| Compound | Space group | Case | Method | Remark | Lowest stable q [e] |
|---|---|---|---|---|---|
| 4H-SiC | P63mc | S on C's site next to interstitial H | HSE06 | shallow levels aren't counted | 1 |
| beta-Ga2O3 | - | indium on the gallium site next to sulfur on the oxygen site | HSE06 | shallow levels aren't counted | 0 |
| Si2N2O | No. 36 | oxygen antisite on the nitrogen site next to a silicon-site vacancy | HSE06 | O_N–v_Si(-3) may not be converged; O_N–v_Si can rearrange into a lower defect; shallow levels aren't counted | -3 |
| ordered Hf0.5Zr0.5O2 | No. 7 | tantalum on the hafnium site next to yttrium on the zirconium site, an ordered alloy | HSE06 | some electrons of Ta_Hf–Y_Zr(-5) may be the host's own; Ta_Hf–Y_Zr(-5) may not be converged; shallow levels aren't counted | -5 |
| monoclinic HfO2 | - | lanthanum on the hafnium site next to interstitial fluorine | HSE06 | shallow levels aren't counted | -2 |